Calculated properties

Formula	Symmetry	Method	Conventional cell volume [Å³]	Number of atoms in the cell
NbSrS₃	No. 221	BLYP	119.7	5